## LiHSe (R-3)
GGA-PBE results
magnetic moment: 0.00 μB per formula unit

## Bi5 Ge4 Hf1 (P4/mmm, no. 123)
r2SCAN+rVV10 results
magnetic moment: 0.00 μB per formula unit

## Cr2Si (P-3m1)
GGA-PBEsol results
remark: doubtful
magnetic moment: 1.74 μB per formula unit

## Al1 Co5 Te2 (I4/mmm, no. 139)
r²SCAN results
remark: the magnetic order is undecided
magnetic moment: 6.65 μB per formula unit

## Mn1 Pt2 Ti1 (Pmmm, no. 47)
r²SCAN results
magnetic moment: 0.00 μB per formula unit

## Hf2Sb3Te (Cm)
r2SCAN+rVV10 results
magnetic moment: 0.00 μB per formula unit

## Ni3 Pu1 (Pm-3m, no. 221)
AM05 results
remark: doubtful; another spin order may be lower
magnetic moment: 4.33 μB per formula unit

## Ti5Se8 (C2/m)
r²SCAN results
magnetic moment: 0.00 μB per formula unit

## A-type europium(III) oxide
r²SCAN results
magnetic moment: 12.0 μB per formula unit

## Be5 Ca1 N4 (I-4, no. 82)
r²SCAN results
magnetic moment: 0.00 μB per formula unit

## iron(II) tantalate (P-1, no. 2)
r2SCAN+U+rVV10 results
remark: the magnetic order is undecided
magnetic moment: 4.00 μB per formula unit

## Ag2 Cu1 F6 Rh1 (P21/c, no. 14)
r²SCAN results
magnetic moment: 0.00 μB per formula unit

## Fe2 P4 Ru1 (Pmn21, no. 31)
r2SCAN+rVV10 results
magnetic moment: 0.00 μB per formula unit

## Al1 Au4 (P4/mcc, no. 124)
r²SCAN results
magnetic moment: 0.00 μB per formula unit

## Mn1 Pt1 S2 (R-3m, no. 166)
LDA results
remark: another spin order may be lower
magnetic moment: 1.82 μB per formula unit

## As1 S1 U1 (P4/nmm, no. 129)
GGA-PBEsol results
magnetic moment: 2.24 μB per formula unit